Computed values

| formula | space group | method | remark | result |
|---|---|---|---|---|
| cubic Bi$_{12}$TiO$_{20}$ | I23 | r2SCAN+rVV10 | - | magnetic moment 0.00 μB per formula unit |
| O1-cobalt(IV) oxide | P$\bar{3}$m1 | LDA | other calculations of this phase find no net moment | net moment 0.62 μB/formula unit |
| rhombohedral CaMn$_{4}$O$_{8}$ | R$\bar{3}$m | PBEsol | - | total spin moment 10.00 μB/formula unit |
| tetragonal MnFeSb | P4/nmm | LDA | - | net moment 0.00 μB per formula unit |
| tetragonal dimanganese antimonide | P4/nmm | rev-vdW-DF2 | - | magnetic moment per formula unit 1.42 μB |
| triclinic SmLu$_{3}$S$_{8}$ | P1 | HSE06 | another spin order may be lower | total magnetic moment 5.00 μB per formula unit |
| Co2Ni3Cu | Cm | PBE | another spin order may be lower | total magnetic moment per formula unit 5.25 μB |
| rhombohedral Na$_{4}$VNi$_{3}$O$_{8}$ | R$\bar{3}$m | r2SCAN | another spin order may be lower | total spin moment per formula unit 5.01 μB |
| trigonal La$_{2}$Tc$_{3}$O$_{9}$ | P$\bar{3}$m1 | r2SCAN | - | total magnetic moment 0.00 μB/formula unit |
| Ag31SbO16N16S8 | P1 | r2SCANh | - | total magnetic moment 0.00 μB/formula unit |
| orthorhombic Ba$_{4}$In$_{3}$Si | Pmm2 | r2SCAN | - | magnetic moment 0.00 μB/formula unit |
| tetragonal YNiRh$_{4}$Ga$_{2}$ | P4/mmm | r2SCAN | - | net moment per formula unit 0.00 μB |
| cubic PtGeS | P2$_{1}$3 | r2SCAN | - | net moment per formula unit 0.00 μB |
| rhombohedral K$_{3}$Be$_{2}$F$_{8}$ | R$\bar{3}$m | r2SCAN | - | total spin moment 1.00 μB per formula unit |
| triclinic Ba$_{2}$NiPdO$_{5}$ | P$\bar{1}$ | r2SCAN+U | - | total magnetic moment per formula unit 0.00 μB |
| monoclinic C$_{4}$H$_{16}$Cl$_{4}$FeN$_{2}$ | P2$_{1}$/c | rVV10 | another spin order may be lower | net moment 4.00 μB per formula unit |